Calculated properties

- TiV₃W₄ (space group Pmmm, No. 47): DFT (r2SCAN) CIELAB lightness 79, CIELAB red-green coordinate a* 0.00, CIELAB b* 2, chroma C* 2
- Y₂SnN (space group P6₃/mmc, No. 194): DFT (r2SCAN) CIELAB lightness 77, CIELAB red-green coordinate a* 1, CIELAB b* -2, chroma C* 2
- La₂ScZrSb₄ (space group P2/m, No. 10): r2SCAN+rVV10 CIELAB lightness 71, CIELAB red-green coordinate a* 2, CIELAB b* 1, chroma C* 2
- PtAgBi6 (space group R-3): r2SCAN+rVV10 CIELAB lightness 87, CIELAB red-green coordinate a* 1, CIELAB b* 2, chroma C* 2
- CaRu2CP (space group Cmcm): DFT (r2SCAN) CIELAB lightness 72, CIELAB red-green coordinate a* -1, CIELAB b* -1, chroma C* 1
- BaPdSnSb (space group Cmcm): r2SCAN+rVV10 CIELAB lightness 77, CIELAB red-green coordinate a* 1, CIELAB b* 8, chroma C* 8
- Zr₂NiN (space group Cmcm, No. 63): DFT (r2SCAN) CIELAB lightness 74, CIELAB red-green coordinate a* 1, CIELAB b* 1, chroma C* 1
- Pd₃PtBi₂ (space group Immm, No. 71): DFT (r2SCAN) CIELAB lightness 84, CIELAB red-green coordinate a* -1, CIELAB b* 4, chroma C* 4
- ScZrPd (space group Cmcm, No. 63): DFT (r2SCAN) CIELAB lightness 81, CIELAB red-green coordinate a* 0.00, CIELAB b* 4, chroma C* 4
- LaNiP (space group P6₃/mmc, No. 194): DFT (r2SCAN) CIELAB lightness 71, CIELAB red-green coordinate a* 0.00, CIELAB b* 1, chroma C* 1
- HfNb₂Be₉ (space group R3̄m, No. 166): DFT (r2SCAN) CIELAB lightness 77, CIELAB red-green coordinate a* 2, CIELAB b* 2, chroma C* 3
- Ca₃Co₄Ga₄ (space group I4̄3m, No. 217): DFT (r2SCAN) CIELAB lightness 76, CIELAB red-green coordinate a* 3, CIELAB b* 2, chroma C* 3
- SrPd₄Zn₆ (space group P6̄m2, No. 187): DFT (r2SCAN) CIELAB lightness 90, CIELAB red-green coordinate a* 2, CIELAB b* 14, chroma C* 14
- Sc₄RhZn (space group F4̄3m, No. 216): DFT (r2SCAN) CIELAB lightness 82, CIELAB red-green coordinate a* -7, CIELAB b* 10, chroma C* 12
- Ga7Al (space group Fm-3m): DFT (r2SCAN) CIELAB lightness 98, CIELAB red-green coordinate a* 0.00, CIELAB b* 0.00, chroma C* 0.00
- Ti₄Rh₅Ga (space group P4/mmm, No. 123): DFT (r2SCAN) CIELAB lightness 72, CIELAB red-green coordinate a* -1, CIELAB b* -5, chroma C* 6
- Pd₄Pt₃Cu₂ (space group C2/m, No. 12): DFT (r2SCAN) CIELAB lightness 88, CIELAB red-green coordinate a* 0.00, CIELAB b* 4, chroma C* 4
- Co₄AgGa₅ (space group P4/mmm, No. 123): DFT (r2SCAN) CIELAB lightness 74, CIELAB red-green coordinate a* 2, CIELAB b* 5, chroma C* 5
- Laves phase Ti₂Ni₃Si: DFT (r2SCAN) CIELAB lightness 81, CIELAB red-green coordinate a* -1, CIELAB b* 1, chroma C* 1
- SrLa₄Pt₄ (space group I4/m, No. 87): DFT (r2SCAN) CIELAB lightness 77, CIELAB red-green coordinate a* 3, CIELAB b* 37, chroma C* 37
- Sr₂PtAg (space group Amm2, No. 38): DFT (r2SCAN) CIELAB lightness 72, CIELAB red-green coordinate a* 8, CIELAB b* 1, chroma C* 8
- Ca3Zn3In8 (space group Immm): DFT (r2SCAN) CIELAB lightness 87, CIELAB red-green coordinate a* -1, CIELAB b* -1, chroma C* 2
- Mo2Fe3Si (space group P63/mmc): DFT (r2SCAN) CIELAB lightness 80, CIELAB red-green coordinate a* 2, CIELAB b* 2, chroma C* 3
- YCu₄In₈ (space group I4/mmm, No. 139): DFT (r2SCAN) CIELAB lightness 90, CIELAB red-green coordinate a* 0.00, CIELAB b* 0.00, chroma C* 1
- Pd₅AgAs (space group P4/mmm, No. 123): DFT (r2SCAN) CIELAB lightness 79, CIELAB red-green coordinate a* -1, CIELAB b* 2, chroma C* 2
- La₈PdIn₂ (space group Immm, No. 71): DFT (r2SCAN) CIELAB lightness 82, CIELAB red-green coordinate a* 1, CIELAB b* 1, chroma C* 1
- Ca₂CuAl₄Ge₂ (space group I4/mmm, No. 139): DFT (r2SCAN) CIELAB lightness 76, CIELAB red-green coordinate a* 1, CIELAB b* -8, chroma C* 8
- La₂Rh₂GeSi (space group P4mm, No. 99): DFT (r2SCAN) CIELAB lightness 74, CIELAB red-green coordinate a* 0.00, CIELAB b* -4, chroma C* 4
- Ca₂InBi₄ (space group I4/mmm, No. 139): r2SCAN+rVV10 CIELAB lightness 86, CIELAB red-green coordinate a* 1, CIELAB b* 3, chroma C* 3
- BaIrP (space group Cmce, No. 64): DFT (r2SCAN) CIELAB lightness 70, CIELAB red-green coordinate a* -1, CIELAB b* 3, chroma C* 3
- SrNi2Sn2 (space group P4/nmm): DFT (r2SCAN) CIELAB lightness 75, CIELAB red-green coordinate a* 6, CIELAB b* 9, chroma C* 11
- Sr3In2Ga3 (space group Cmcm): DFT (r2SCAN) CIELAB lightness 81, CIELAB red-green coordinate a* -2, CIELAB b* -2, chroma C* 3